DFT results

crystal  functional  remark  result
IrSb electrode on HfO₂  r²SCAN  a learned potential made the glass; this method failed a lab check: effective work function on HfO₂  effective work function 4.775 eV
Mn₃Pd electrode on ZrO₂  r²SCAN  a learned potential made the glass; this method failed a lab check: effective work function on HfO₂  effective work function 4.35 eV
Al₃W electrode on HfO₂  r²SCAN  a learned potential made the glass; this method failed a lab check: effective work function on HfO₂  effective work function 3.453 eV
Al3In on amorphous HfSiO4  r²SCAN  a learned potential made the glass; this method failed a lab check: effective work function on HfO₂  effective work function 3.922 eV
crystalline HfWC₂ electrode on HfO₂, interfacial oxygen 4.5 nm⁻²  r²SCAN  a learned potential made the glass; this method failed its lab check  effective work function 3.893 eV
AuTa electrode on SiO₂  r²SCAN  a learned potential made the glass  effective work function 4.306 eV; work function of the parted electrode 4.415 eV; unrelaxed work of separation 0.355 J/m²
crystalline Cr electrode on Al₂O₃, interfacial oxygen 2 nm⁻²  r²SCAN  a learned potential made the glass; this method failed its lab check  effective work function 4.243 eV
largely disordered AlPb electrode on ZrO₂, interfacial oxygen 2 nm⁻²  r²SCAN  a learned potential made the glass; this method failed its lab check  effective work function 3.888 eV
BaSn electrode on SiO₂  r²SCAN  a learned potential made the glass  effective work function 2.86 eV; work function of the parted electrode 2.32 eV; unrelaxed work of separation 1.64 J/m²
Al₃Mo electrode on Al₂O₃  r²SCAN  a learned potential made the glass; this method failed a lab check: effective work function on HfO₂  effective work function 3.94 eV
crystalline Ti₃MoN₄ electrode on HfO₂  r²SCAN  a learned potential made the glass; this method failed its lab check  effective work function 3.947 eV
crystalline Mo₃Hf electrode on HfO₂  r²SCAN  a learned potential made the glass; this method failed its lab check  effective work function 3.835 eV
Au3Co on amorphous SiO2  r²SCAN  a learned potential made the glass  effective work function 4.85 eV; work function of the parted electrode 5.11 eV; unrelaxed work of separation 0.078 J/m²
GaSi electrode on ZrO₂  r²SCAN  a learned potential made the glass; this method failed a lab check: effective work function on HfO₂  effective work function 3.90 eV
crystalline NbTaC₂ electrode on HfSiO₄, interfacial oxygen 2 nm⁻²  r²SCAN  a learned potential made the glass; this method failed its lab check  effective work function 5.161 eV
crystalline Nb₃Ir electrode on HfSiO₄, interfacial oxygen 7 nm⁻²  r²SCAN  a learned potential made the glass; this method failed its lab check  effective work function 4.494 eV
Cr₃Zr electrode on Al₂O₃  r²SCAN  a learned potential made the glass; this method failed a lab check: effective work function on HfO₂  effective work function 3.721 eV
Sr3Ir on amorphous Al2O3  r²SCAN  a learned potential made the glass; this method failed a lab check: effective work function on HfO₂  effective work function 3.26 eV
Ni3Cd on amorphous Al2O3  r²SCAN  a learned potential made the glass; this method failed a lab check: effective work function on HfO₂  effective work function 4.175 eV
Ir₃Y electrode on HfSiO₄  r²SCAN  a learned potential made the glass; this method failed a lab check: effective work function on HfO₂  effective work function 3.985 eV
Ta₃Ti electrode on SiO₂  r²SCAN  a learned potential made the glass  effective work function 3.94 eV; work function of the parted electrode 3.66 eV; unrelaxed work of separation 2.85 J/m²
crystalline CuIr electrode on HfO₂, interfacial oxygen 4.5 nm⁻²  r²SCAN  a learned potential made the glass; this method failed its lab check  effective work function 5.593 eV
crystalline MoAlN₂ electrode on Al₂O₃  r²SCAN  a learned potential made the glass; this method failed its lab check  effective work function 3.394 eV
crystalline Hf₃W electrode on HfO₂, interfacial oxygen 2 nm⁻²  r²SCAN  a learned potential made the glass; this method failed its lab check  effective work function 3.602 eV
OsY electrode on Al₂O₃  r²SCAN  a learned potential made the glass; this method failed a lab check: effective work function on HfO₂  effective work function 3.345 eV
crystalline Tc₃Pt electrode on HfO₂, interfacial oxygen 7 nm⁻²  r²SCAN  a learned potential made the glass; this method failed its lab check  effective work function 5.314 eV
crystalline Cu₃Mo electrode on HfO₂, interfacial oxygen 7 nm⁻²  r²SCAN  a learned potential made the glass; this method failed its lab check  effective work function 5.102 eV
largely disordered AgCr electrode on HfO₂  r²SCAN  a learned potential made the glass; this method failed its lab check  effective work function 3.907 eV
crystalline HfN electrode on ZrO₂, interfacial oxygen 2 nm⁻²  r²SCAN  a learned potential made the glass; this method failed its lab check  effective work function 3.469 eV
largely disordered RuZr electrode on HfO₂, interfacial oxygen 7 nm⁻²  r²SCAN  a learned potential made the glass; this method failed its lab check  effective work function 3.819 eV
NiPb electrode on SiO₂  r²SCAN  a learned potential made the glass  effective work function 3.984 eV; work function of the parted electrode 3.954 eV; unrelaxed work of separation 0.054 J/m²
crystalline MoTi on amorphous HfO2 with 4.5 O/nm² between them  r²SCAN  a learned potential made the glass; this method failed its lab check  effective work function 3.742 eV